DFT results

[DFT-HSE06] bixbyite indium oxide, vacancy–F complex (V_In–F_i) (remark: v_In–F_i(0) can rearrange into a lower defect; the host may rearrange around v_In–F_i(0); v_In–F_i can rearrange into a lower defect; F_i can rearrange into a lower defect): binding energy (positive if they attract) (Fermi level at mid-gap) = 0.84 eV, binding energy (positive if they attract) (between neutral defects) = 1.15 eV
[DFT-HSE06] 4H-SiC [P63mc], B on C's site next to a vacancy of Si (remark: B_C–v_Si(-2) can rearrange into a lower defect; B_C–v_Si can rearrange into a lower defect; v_Si can rearrange into a lower defect): binding energy (positive if they attract) (B_C(-1) + v_Si(-1) → B_C–v_Si(-2)) = 0.36 eV
[DFT-r2SCAN] IGZO (InGaZnO4) [P2/m], Si–vacancy complex (Si_Ga–V_Ga), ordered alloy (remark: Si_Ga–v_Ga can rearrange into a lower defect; v_Ga can rearrange into a lower defect): binding energy (positive if they attract) (Si_Ga(+1) + v_Ga(-3) → Si_Ga–v_Ga(-2)) = 1.42 eV
[DFT-HSE06] beta-Si3N4 [P63/m], O on N's site next to interstitial O (remark: the host may rearrange around O_N(-1); the host may rearrange around O_i(-2)): binding energy (positive if they attract) (O_N(-1) + O_i(-2) → O_N–O_i(-3)) = 0.16 eV
[DFT-r2SCAN] monoclinic gallium oxide, Ca–Zn complex (Ca_Ga–Zn_Ga): binding energy (positive if they attract) (Ca_Ga(0) + Zn_Ga(0) → Ca_Ga–Zn_Ga(0)) = 0.21 eV, binding energy (positive if they attract) (Ca_Ga(-1) + Zn_Ga(0) → Ca_Ga–Zn_Ga(-1)) = 0.09 eV, binding energy (positive if they attract) (Ca_Ga(-1) + Zn_Ga(-1) → Ca_Ga–Zn_Ga(-2)) = -0.38 eV
[DFT-r2SCAN] HfO2 [Pca21], Sr on Hf's site next to Sr on Hf's site: binding energy (positive if they attract) (Sr_Hf(0) + Sr_Hf(0) → Sr_Hf–Sr_Hf(0)) = 0.55 eV, binding energy (positive if they attract) (Sr_Hf(-1) + Sr_Hf(0) → Sr_Hf–Sr_Hf(-1)) = 0.55 eV, binding energy (positive if they attract) (Sr_Hf(-2) + Sr_Hf(0) → Sr_Hf–Sr_Hf(-2)) = 0.50 eV, binding energy (positive if they attract) (Sr_Hf(-2) + Sr_Hf(-2) → Sr_Hf–Sr_Hf(-4)) = -0.55 eV
[DFT-HSE06] HZO (HfZrO4) [Pc], F–Sc complex (F_O–Sc_Hf), ordered alloy (remark: the host may rearrange around Sc_Hf(+1)): binding energy (positive if they attract) (Fermi level at the host's own trapped hole's level) = 0.08 eV
[DFT-HSE06] monoclinic zirconia [P2_1/c], Ga–Sr complex (Ga_Zr–Sr_Zr) (remark: the host may rearrange around Ga_Zr–Sr_Zr(0); the host may rearrange around Ga_Zr(+2); the host may rearrange around Sr_Zr(+2)): binding energy (positive if they attract) (Fermi level at the host's own trapped hole's level) = 0.53 eV
[DFT-r2SCAN] boron nitride (BN) [F-43m], Si–Si complex (Si_B–Si_B): binding energy (positive if they attract) (Si_B(+1) + Si_B(+1) → Si_B–Si_B(+2)) = -0.86 eV, binding energy (positive if they attract) (Si_B(0) + Si_B(+1) → Si_B–Si_B(+1)) = 0.83 eV, binding energy (positive if they attract) (Si_B(-1) + Si_B(+1) → Si_B–Si_B(0)) = 2.14 eV
[DFT-r2SCAN] low quartz (silica), C–Hf complex (C_O–Hf_Si): binding energy (positive if they attract) (C_O(0) + Hf_Si(0) → C_O–Hf_Si(0)) = -0.50 eV
[PBE0] fluorite calcium fluoride, vacancy–H complex (V_Ca–H_i) (remark: v_Ca–H_i(-3) may not be converged): binding energy (positive if they attract) (v_Ca(-2) + H_i(-1) → v_Ca–H_i(-3)) = -0.77 eV